First-principles data

r2SCAN gives orthorhombic IrCsTeO6 [Imma, no. 74] an electron density-of-states effective mass of 1.5 m_e, a conduction-band effective DOS at room temperature of 4.4e+19 cm^-3, an energy of the next same-spin conduction band above the lowest conduction band of 0.00 eV, an effective hole mass of 2.8 m_e, a hole density-of-states effective mass of 3.8 m_e and a VB effective density of states at room temperature of 1.9e+20 cm^-3.
r2SCAN predicts that monoclinic ZnAg2Li2F6 [C2/m, no. 12] has an average net Bader charge per Li atom of 0.92 e, an average net Bader charge per Ag atom of 0.75 e, an average net Bader charge per Zn atom of 1.49 e and an average net Bader charge per F atom of -0.81 e.
r2SCAN predicts that monoclinic GaCuBa2S4 [P21/m, no. 11] has an electronic dielectric constant of 5.93, a refraction index of 2.44, an optical birefringence of 0.080, a sub-bandgap reflectance of 0.175, an electronic polarizability volume of 28.9 Å³ per formula unit and a max. polar LO freq. of 383 cm^-1.
r2SCAN predicts that orthorhombic caesium difluorophosphate [Pnma, no. 62] has a K0 of 16 GPa.
r2SCAN gives trigonal AlAu7Ag4 [P-3m1, no. 164] a D(EF) with spin-orbit interaction of 0.28 per eV per atom.
r2SCAN gives tetragonal Rh4MgBa2Sb3 [P-4m2, no. 115] a per-atom electron population of the occupied Sb(5p) states of 3.7 and a normalized first moment of the occupied Sb 5p projected density of states about EF of -3.50 eV.
r²SCAN+rVV10 predicts that orthorhombic C2H8Br2CdN4S2 [Pnma, no. 62] has an average Bader volume per Cd atom of 18.9 Å³, an average Bader volume per C atom of 6.4 Å³, an average Bader volume per N atom of 15.8 Å³, an average Bader volume per H atom of 3.4 Å³, an average Bader volume per S atom of 27.5 Å³ and an average Bader volume per Br atom of 37.0 Å³.
r2SCAN predicts that Mg3Pt2Ga4 [C2/m] has an elastic modulus c46 of -11.4 GPa.